When Cs5CuSb2 (cesium copper antimonide) (#166) is calculated with r²SCAN+D3(BJ)-ATM, the static permittivity is 13.3.

When VO (vanadium oxide) (#59) is calculated with r²SCAN+U and HSE06, the static permittivity is 10.3.

We ran DFT (r2SCAN) on Al5O6(BO3) (#36) and found that its static permittivity is 6.5.

We ran DFT-PBEsol on Mg5SeTe4 (I-4m2) (-3% biaxial strain in the (001) plane, other dimensions held) and found that its static permittivity is 7.5.

We ran r²SCAN+U, with HSE06's ε∞ on Li4CuNi3(PO4)4 (Pm) and found that its static permittivity is 7.9.

When ordered In0.5Ga0.5As0.5P0.5 (#160) is calculated with r²SCAN and r²SCAN+rVV10, the static permittivity is 14.0.

When ZnBi2ZrO6 (zinc bismuth zirconium oxide) (#146) is calculated with DFT-PBEsol, the static permittivity is 38.9.

We ran r²SCAN+D3 on KVO3 (potassium vanadium oxide) (#57) and found that its static permittivity is 11.0. As measured, it has a static permittivity of 9.5 (single crystal, along c).

When GaSe2 (gallium selenide) (#2) is calculated with r²SCAN and r²SCAN+rVV10, the static permittivity is 9.8.

When Cu2In2O5 (copper indium oxide) (#33) is calculated with r²SCAN and HSE06, the static permittivity is 10.1.